DFT results

Compound; Symmetry; Functional; Adsorption energy of C by a learned potential, which relaxed the structure [eV]; Adsorption energy of CH3 by a learned potential, which relaxed the structure [eV]; Adsorption energy of C less that of CH3 by a learned potential, which relaxed the structure [eV]
(1 0 0) cubic BiRhTe surface; P2₁3; learned potential, on a structure that it relaxed and DFT didn't; 4.39; 0.89; 3.50